Calculated properties

Q: What does r2SCAN+U fit to orders, mean field give for VMnCdO4 in Imma (transition: Curie)?
A: The T_C^MFA (total-energy mapping) is 187 K.

Q: What does r2SCAN fit to orders, mean field give for Cr5NaSe8 in C2/m?
A: The T_C^MFA (total-energy mapping) is 415 K.

Q: What does r2SCAN fit to orders, mean field give for Cr3CaCs4I12 in Im-3 (transition: Curie)?
A: The T_C^MFA (total-energy mapping) is 544 K.

Q: What does r2SCAN+U fit to orders, mean field give for LiPdCrF6 in P-31c?
A: The T_C^MFA (total-energy mapping) is 166 K.

Q: What does r2SCAN+U fit to orders, mean field give for FeCsO2 in Cc (transition: Curie)?
A: The T_C^MFA (total-energy mapping) is 1385 K.